| Crystal | Symmetry | Theory | Result |
|---|---|---|---|
| Al₂BeGeN₄ | #121 | r²SCAN | conventional cell volume 157.8 Å³; number of atoms in the cell 16 |
| ZnMg₃STe₃ | #160 | r²SCAN | conventional cell volume (hexagonal axes) 707.4 Å³; number of formula units Z 3; volume per atom 29.48 Å³ |
| KBaFe4As4 | Cmmm | r²SCAN | conventional cell volume (Z = 2) 427.2 Å³ |
| zinc cadmium telluride Zn₃CdTe₄ | #215 | PBEsol | conventional cell volume 233.9 Å³; number of formula units Z 1; volume per atom 29.24 Å³ |
| Cd-Pt-Ag compound Cd₂PtAg | #123 | PET-MAD-S 1.6 (machine-learned potential) | conventional cell volume (4 atoms) 71.88 Å³; volume per atom 17.97 Å³ |
| indium aluminum nitride In₂AlN₃ | #156 | r²SCAN | conventional cell volume (Z = 2) 166.1 Å³ |
| Cs₃NiO₅C | #2 | r²SCAN+U | conventional cell volume 437.4 Å³; number of atoms in the cell 20; volume per atom 21.87 Å³ |
| Cs2KYNb2O8 | P3m1 | SevenNet-l3i5 (machine-learned potential) | conventional cell volume (Z = 1) 288.3 Å³; volume per atom 20.60 Å³ |
| N₄H₄Cl₄ | #2 | r²SCAN+rVV10 | conventional cell volume 174.2 Å³; number of formula units Z 1 |
| HfPdGa | P-6m2 | r²SCAN+SOC | conventional cell volume (3 atoms) 50.87 Å³ |
| lanthanum lutetium oxide LaLuO₃ | #11 | MACE-MPA-0 (machine-learned potential) | conventional cell volume (10 atoms) 146.2 Å³ |
| gadolinium rhodium arsenide GdRh₂As₂ | #129 | PBE+U | conventional cell volume 181.5 Å³; number of atoms in the cell 10 |
| magnesium lead tin selenide MgPb₃Sn₂Se₆ | #156 | PBEsol | conventional cell volume 316.7 Å³; number of atoms in the cell 12 |
| Li-Pt-Sn compound LiPt₂Sn | #225 | optB88-vdW | conventional cell volume 257.5 Å³; number of formula units Z 4; volume per atom 16.09 Å³ |
| francium potassium scandium iodide Fr₂KScI₆ | #225 | PBEsol | conventional cell volume 1840 Å³; number of formula units Z 4 |
| Ba2V2Te2O11 | P21/m | PBE | conventional cell volume 578.7 Å³; number of atoms in the cell 34 |
| Al₃Ga₄N₂As₅ | #44 | GFN1-xTB (tight binding) | conventional cell volume (Z = 2) 542.5 Å³ |
| V-Rh-Co compound V₆RhCo | #200 | r²SCAN | conventional cell volume 102.8 Å³; number of formula units Z 1 |
| magnesium molybdenum oxide MgMo₂O₇ | #15 | r²SCAN+U | conventional cell volume (Z = 4) 828.4 Å³ |
| barium niobium oxide BaNb₂O₆ | #12 | r²SCAN | conventional cell volume (Z = 2) 282.4 Å³ |
| ScPb2TaO6 | Amm2 | PBEsol | conventional cell volume (Z = 2) 272.7 Å³ |
| Ir-Ni compound Ir₄Ni | #87 | r²SCAN | conventional cell volume 135.5 Å³; number of atoms in the cell 10; volume per atom 13.55 Å³ |
| Sc-Co compound Sc₂Co | #140 | LAK | conventional cell volume (Z = 4) 241.2 Å³ |
| lanthanum copper phosphide LaCu₂P₂ | #139 | PET-MAD-S 1.6 (machine-learned potential) | conventional cell volume 171.0 Å³; number of formula units Z 2 |